Compound, Symmetry, Method, Result
YMgZn10, Pmmm, r2SCAN meta-GGA, CIELAB lightness L* 83; CIE 1976 a* coordinate -1; b* -1; metric chroma C*ab 1
Sc₂IBr₂, "C2/m, no. 12", r²SCAN+rVV10, calculated VBM–CBM gap 0.55 eV